First-principles data

hexagonal LiO (P63/mmc), +4.5% shear strain between [0001] and [11-20] by DFT (LDA) -> low-frequency dielectric constant 8.7
LiAgBr3 (Cc, monoclinic) by r2SCAN+rVV10 -> unscreened free-carrier plasma energy ħω_p 1.67 eV, lowest of the three principal unscreened plasma energies 1.33 eV, lowest plasmon frequency 16.71 eV, solar-weighted absorptance of an optically thick sample 74 %, fraction of daylight transmitted by a 10-nm-thick film 77 %, spectral width of the hyperbolic regime 0.00 eV